First-principles data

We ran rev-vdW-DF2 on GeTe (P3m1) and found that its unit-cell volume is 60.89 Å³ and its number of atoms in the cell is 2. When antiperovskite Lu3AlC is calculated with LAK, the unit-cell volume (Z = 1) is 107.0 Å³.